Computed values

formula	symmetry	functional	R(450 nm) [%]	R(550 nm) [%]	R(633 nm) [%]	R(650 nm) [%]
SrAg3Ga3	R-3m	DFT (r2SCAN)	67	70	70	70
TiMo	Cmmm	DFT (r2SCAN)	55	60	63	63
LaRhIrGe2	I-4m2	DFT (r2SCAN)	46	44	47	47
Sc2PdGa3	Fmmm	DFT (r2SCAN)	45	49	55	56
Ba2Rh2Sn3	C2/m	DFT (r2SCAN)	44	45	46	46
La2GeTe	R-3m	r²SCAN+rVV10	36	33	30	31
Ca2Ag9Zn3	C222	DFT (r2SCAN)	71	77	82	83
ScPtAlSi	Cmc21	DFT (r2SCAN)	51	52	52	53
BaSrAuGe2Si	Fmmm	DFT (r2SCAN)	43	43	42	41
Pd4AgZn15	P4/mmm	DFT (r2SCAN)	60	67	70	71
Ca2PtP2	C2/m	DFT (r2SCAN)	34	34	34	35
Ni3Co3S8	R-3m	DFT (r2SCAN)	49	51	51	50
Mo2C	R-3m	DFT (r2SCAN)	50	45	52	55
ScPd8In2	C2/m	DFT (r2SCAN)	55	55	58	58
UAs	R-3m	DFT (r2SCAN)	35	33	34	34
Ca5Mg2Ni2	Cmce	DFT (r2SCAN)	55	57	63	63
BaHf3N4	P63/mmc	DFT (r2SCAN)	12	30	70	72
Mg8Pt	I4/mmm	DFT (r2SCAN)	82	82	80	79
Sr4Au2O	I4/mmm	DFT (r2SCAN)	43	55	62	62
Bi4Te5Se	C2/m	r²SCAN+rVV10	60	54	56	56
Sc4InN3	P63/mmc	DFT (r2SCAN)	27	36	39	40
Pd3In2P	Cmcm	DFT (r2SCAN)	48	53	57	56
HfNiRhZn	F-43m	DFT (r2SCAN)	42	43	37	39
LuPbH	P-6m2	DFT (r2SCAN)	55	51	46	44
Ca2Ga3	Fdd2	DFT (r2SCAN)	57	66	63	62
MgFePd2	P4/mmm	DFT (r2SCAN)	53	64	67	66
Mg2Co3Ga	P63/mmc	DFT (r2SCAN)	54	51	57	59
Zr3Pt12Al	P4/mmm	DFT (r2SCAN)	60	55	61	61
Ba3Zn10In	Immm	DFT (r2SCAN)	64	69	67	67
ScHf	P-6m2	DFT (r2SCAN)	53	56	51	51
Ba2Pd2Ga3	C2/m	DFT (r2SCAN)	46	52	50	50
SrAu11Ge	C2/m	DFT (r2SCAN)	51	63	68	69